Calculated properties

| Compound | Space group | Method | Result |
|---|---|---|---|
| tetragonal Ba1 Sc1 Sn1 | #129 | PBE | site magnetic moment (max.) 0.31 μB; saturation magnetisation μ_0M_s 0.08 T; magnitude of the spin polarisation P at the Fermi energy 28 %; min(E_non-FM) − E_FM 8 meV per magnetic atom |
| orthorhombic Co1 Ta3 | #62 | PBE | density ρ 15.00 g/cc; ΔE vs. competing phases 152 meV per atom; atomization energy per atom 7.40 eV/atom; density of states at the Fermi level 0.77 per eV per atom |